DFT results

Within DFT-PBE, Co3Ru (Cmc2_1, no. 36) is found to have a unit cell volume of 184.7 Å³ and a number of formula units Z of 4.
Within DFT-PBEsol, CoFeZr4 (I422, no. 97) is found to have a unit cell volume of 214.5 Å³ and a number of formula units Z of 2.
PbHg3Se4 (P-43m, no. 215) was studied in DFT-PBEsol, where its cell volume (Z = 1) equals 250.7 Å³.
MoO2(OH) (Ama2) was studied in r2SCAN+rVV10, where its conventional cell volume equals 217.8 Å³ and its number of atoms in the cell equals 20.
AgPSe (Pnma) was studied in r2SCAN+SOC, where its unit cell volume (12 atoms) equals 273.3 Å³.
ZnCa2F6 (P2_1/c, no. 14) was studied in DFT-r2SCAN, where its unit cell volume (18 atoms) equals 247.3 Å³.
Ga2Ir (Immm, no. 71) was studied in MACE-MPA-0 (machine-learned potential), where its volume of the unit cell (Z = 2) equals 88.91 Å³.
IrPt3Si2 (Cm, no. 8) was studied in vdW-DF-cx, where its unit cell volume equals 183.2 Å³, its number of formula units Z equals 2 and its volume per atom equals 15.27 Å³.
Within DFT-r2SCAN, NbMo2 (Fmmm) is found to have a cell volume V (Z = 4) of 196.0 Å³.
Within PET-MAD-S 1.6 (machine-learned potential), Sn4Co (P4/nbm, no. 125) is found to have a unit-cell volume of 227.1 Å³, a number of atoms in the cell of 10 and a volume per atom of 22.71 Å³.
GaCsH3 (P-3m1, no. 164) was studied in DFT-r2SCAN, where its volume of the unit cell (10 atoms) equals 216.6 Å³.
Within r2SCAN+U, NiTeO4 (I4_1md, no. 109) is found to have a unit cell volume (Z = 4) of 262.6 Å³ and a volume per atom of 10.94 Å³.
TlSbO2 (I-4, no. 82) was studied in r2SCAN+rVV10, where its unit cell volume equals 600.3 Å³ and its number of atoms in the cell equals 32.
WZn2MgP4 (I-42m, no. 121) was studied in SOGGA11, where its unit cell volume (Z = 2) equals 346.2 Å³ and its volume per atom equals 21.64 Å³.
sphalerite-type cadmium telluride was studied in DFT-HSE06, where its cell volume equals 284.0 Å³ and its number of atoms in the cell equals 8.
AuCrZr2 (Fm-3m, no. 225) was studied in DFT-PBEsol, where its unit cell volume equals 284.6 Å³ and its number of formula units Z equals 4.
In2SbAs (P-4m2, no. 115) was studied in SevenNet-l3i5 (machine-learned potential), where its unit cell volume equals 264.2 Å³, its number of formula units Z equals 2 and its volume per atom equals 33.02 Å³.
Within rev-vdW-DF2, AlNaNBr (R3m, no. 160) is found to have a cell volume (hexagonal axes) of 278.7 Å³ and a number of atoms in the cell of 12.
Ac2KCl7 (R-3m, no. 166) was studied in r2SCAN+rVV10, where its conventional cell volume (hexagonal axes) equals 944.4 Å³ and its number of formula units Z equals 3.
Within DFT-r2SCAN, MoIn15Al16Sb32 (P-42m) is found to have a unit-cell volume of 2051 Å³ and a number of atoms in the cell of 64.
Ga3InPSb2As (Pmm2, no. 25) was studied in r2SCAN+D3(BJ)-ATM, where its cell volume V equals 209.0 Å³ and its number of atoms in the cell equals 8.
CsBr3 (cesium tribromide) (R-3m, no. 166) was studied in TM, where its unit cell volume (hexagonal axes) equals 688.1 Å³ and its number of formula units Z equals 3.
Within DFT-r2SCAN, Ta2AlN3 (P6_3/mmc, no. 194) is found to have a unit cell volume (Z = 2) of 118.4 Å³.
Within PET-MAD-S 1.6 (machine-learned potential), CuTiGe (P-62m, no. 189) is found to have a conventional cell volume (Z = 3) of 129.4 Å³.
SnCd5S5Te (P3m1, no. 156) was studied in MACE-MPA-0 (machine-learned potential), where its unit cell volume (12 atoms) equals 272.7 Å³.
Within DFT-r2SCAN, BiSc6Sb3Te2 (C2, no. 5) is found to have a unit-cell volume of 620.0 Å³, a number of formula units Z of 2 and a volume per atom of 25.83 Å³.
BaSrMgH6 (P3m1) was studied in WC, where its unit cell volume equals 115.5 Å³, its number of atoms in the cell equals 9 and its volume per atom equals 12.84 Å³.
Within DFT-r2SCAN, La3IrSn2 (Pnma) is found to have a unit cell volume of 722.6 Å³, a number of formula units Z of 4 and a volume per atom of 30.11 Å³.
Cs2NaMoF6 (Fm-3m) was studied in revTPSS, where its unit cell volume equals 698.7 Å³ and its number of formula units Z equals 4.
Within PET-OMat-S (machine-learned potential), BiSnIn (Cm, no. 8) is found to have a volume of the conventional unit cell (6 atoms) of 202.6 Å³.
PtBiSe (P2_13, no. 198) was studied in r2SCAN+rVV10, where its unit cell volume equals 271.2 Å³ and its number of atoms in the cell equals 12.
Within DFT-r2SCAN, PdSr2O4 (I4/mmm, no. 139) is found to have a unit-cell volume of 194.0 Å³, a number of atoms in the cell of 14 and a volume per atom of 13.86 Å³.